DFT results

MgNa2GeO4 (C222_1) / HSE06 hybrid DFT / computed least direct gap: 5.00 eV / density: 3.13 g/cm³ / energy above competing phases: 7 meV/atom
Ba2SiO3CN2 (R-3c), without spin polarization / PBE0 / computed least direct gap: 5.43 eV / density: 3.88 g/cm³